formula & space group & method & result \\
\hline
rhombohedral Ru$_{5}$Ni$_{2}$ & R$\bar{3}$m, #166 & PBEsol & unit cell volume (hexagonal axes) 266.5 Å³; number of formula units Z 3 \\
MgGa2Br4 & Fd-3m & PBE & unit cell volume (56 atoms) 1886 Å³ \\
In2Te5 & I4/m & PBEsol & unit cell volume 464.6 Å³; number of formula units Z 2; volume per atom 33.18 Å³ \\
orthorhombic Y$_{5}$TiZn$_{6}$ & Immm, #71 & PBEsol & unit cell volume 491.1 Å³; number of atoms in the cell 24; volume per atom 20.46 Å³ \\